First-principles data

r2SCANh gives TiPt₂Se₅Te (space group Cm, No. 8) (with the lattice vectors of ZrPt₂Se₅Te) a computed band gap of 0.8 eV.
r2SCAN predicts that the (111) Heusler Co₂VGa surface (terminated by a half layer of Ga, with Co beneath) has a WF of 4.7 eV.
r2SCAN+rVV10 gives C₆H₁₂N₂O₈S₃Zn (space group P2₁, No. 4) a heat of formation of -0.7 eV/atom.
HSE06 predicts that CuAl₂S₄ (space group P-42m, No. 111) has a computed single-spin-channel band gap of 4.00 eV.
r2SCAN predicts that Yb₂CuGe₆ (space group C2/m, No. 12) has a bulk modulus B_0 of 76 GPa.
r2SCAN+rVV10 with HSE06 band edges gives a tin-for-indium substitution in In₂TeSe₄ (space group I4/m, No. 87) (at the chemical potential limit most favorable to the defect) (remark: further charges may be stable) a formation energy with the Fermi level at midgap of 0.48 eV.
HSE06 predicts that a copper-for-zirconium substitution in non-crystalline O₀.₆₆₆₇Zr₀.₃₃₃₃ (⟨…⟩ over sites) (remark: this method missed its lab check; a learned potential made the glass; only 1 of 6 sites gave a value) has a vertical defect level above E_v, charge state -1 to 0 of 0.22 eV and a vertical transition level (-1 → 0), depth below the conduction band minimum of 5.02 eV.
r2SCAN+rVV10 predicts that patronite VS4 (space group C2/c) has a conduction-band density-of-states effective mass of 7.6 mₑ, an effective density of states in the conduction band at 300 K of 5.3e+20 cm⁻³, an energy separation to the next conduction band of the same spin of 0.00 eV, a m_h* of 2.4 mₑ, an effective hole mass for density of states calculations of 3.9 mₑ and an effective valence band density of states (300 K) of 2e+20 cm⁻³.
PBEsol gives La₄Ir₆O₁₉ (space group I23, No. 197) a ρ of 9.17 g cm⁻³ and a density of states at the Fermi level of 0.50 per eV per atom.
r2SCAN gives Gd₂UO₆ (space group Immm, No. 71) a U–O nearest-neighbor distance of 2.15 Å and a Gd–O nearest-neighbor distance of 2.36 Å.
r2SCAN gives Li₂CrUS₄ (space group P2/m, No. 10) a Cr local moment of 3.38 μB and a U local moment of 2.04 μB.
HSE06 predicts that Mg₂GeSiN₄ (space group Pc, No. 7) has a computed direct gap E_g^dir of 5.09 eV.
HSE06 predicts that the (100) rock-salt LaN surface (LaN-terminated, with LaN beneath, from the bulk band edges) has a CBM depth below vacuum of 2.4 eV.
r2SCAN+rVV10 predicts that Ba₂PdP₂ (space group C2/m, No. 12) has a stiffness coefficient c11 of 96.5 GPa, a stiffness coefficient c12 of 33.7 GPa, a stiffness coefficient c13 of 44.5 GPa, a stiffness coefficient c22 of 103 GPa, a stiffness coefficient c23 of 37.7 GPa and a stiffness coefficient c33 of 91.3 GPa.
r2SCAN with spin–orbit coupling predicts that holes in the valence band of As₂Se₂S (space group R3m, No. 160) (remark: The undoped crystal's own electrons and holes change the coefficient by 10 μV/K or more up to 10¹⁸ per cm³ at 600 K and up to 10¹⁹ at 900 K, and the second set's often at heavier doping and lower temperature too. Those values hang on the gap, and on giving electrons and holes the same relaxation time. r2SCAN usually makes a gap too narrow. HSE06 gives these bands a gap of 0.97 eV) has a Seebeck coefficient at 900 K and a carrier concentration of 1e+19 cm⁻³ of 451 μV/K, a Seebeck coefficient at 900 K and a carrier concentration of 1e+20 cm⁻³ of 345 μV/K and a Seebeck coefficient at 900 K and a carrier concentration of 1e+21 cm⁻³ of 159 μV/K.
r2SCAN gives ordered Mg₀.₇₅Zn₀.₂₅O (space group C2/m, No. 12) a volume per atom of 9 Å3/atom.
r2SCAN gives DyCuAl (space group P-62m, No. 189) a Δ_SC (no 4f moments) of 0.075 meV, a London penetration length excluding 4f moments of 62 nm, a ξ (no 4f moments) of 810 nm, a phonon-enhanced Sommerfeld coefficient of 6.2 mJ/(K² mol of formula units), a spin-summed Fermi-level DOS of 0.61 per eV per atom and an intraband plasma frequency Ω_p of 3.8 eV.
r2SCAN gives Ca₄CuGa₃ (space group Pmm2, No. 25) a shear modulus of 21.6 GPa, a Young modulus of 54.5 GPa, a Poisson ratio of 0.26, a ρ of 3.51 g cm⁻³, a bulk modulus B of 36.0 GPa and an elastic anisotropy (universal index) of 1.5.
r2SCAN+D3(BJ) predicts that an arsenic-for-selenium substitution (site 1 of 4) in TiZr₂TaSe₈ (space group C2/m, No. 12) (1-in-16 replacement) has a lattice constant a of 25.26 Å, a lattice parameter b of 3.660 Å, a c of 6.333 Å, a ⟨d⟩ from the doped site to its 3 NNs of 2.568 Å and a ΔV_atom/V_atom of -0.252 %.
r2SCAN predicts that Ti₆Ru₅Ir (space group Immm, No. 71) (remark: metallic, and in good metals electrons carry most of the heat) has a Pugh's ductility index (B/G) of 1.96, a P-wave velocity V_P of 6.46 km s⁻¹, a transverse sound velocity of 3.56 km s⁻¹, a Debye velocity of 3.97 km s⁻¹, a θ_Debye of 485 K and a minimum lattice contribution to the thermal conductivity of 1.3 W/m·K.
r2SCAN with spin–orbit coupling gives holes in the valence band of Zn₄B₆O₁₂Se (space group I-43m, No. 217) a Seebeck coefficient at 300 K and a carrier concentration of 1e+18 cm⁻³ of 740 μV/K, a Seebeck coefficient at 300 K and a carrier concentration of 1e+19 cm⁻³ of 542 μV/K, a Seebeck coefficient at 300 K and a carrier concentration of 1e+20 cm⁻³ of 348 μV/K and a Seebeck coefficient at 300 K and a carrier concentration of 1e+21 cm⁻³ of 176 μV/K.
r2SCAN gives ErAs on CdS(10-10) an interface energy E_int of -1.07 J m-2.
r2SCAN+U gives Li6Mn2O7 (space group P-1) a T_N of 25 K, a mean-field critical temperature of 84 K, an asymptotic Curie temperature of -34 K, a total magnon bandwidth W_mag of 14 meV, a maximum magnon velocity v_max of 4.1 km s⁻¹ and a smallest spin wave velocity of 1.1 km s⁻¹.
r2SCAN with HSE06 band edges predicts that a nitrogen-site vacancy in MgGeN₂ (space group I-42d, No. 122) has a number of unpaired electrons (q = +3) of 0.00, a number of unpaired electrons (q = +2) of 1, a number of unpaired electrons (q = +1) of 0.00, a number of unpaired electrons (q = 0) of 1 and a number of unpaired electrons (q = -1) of 0.00.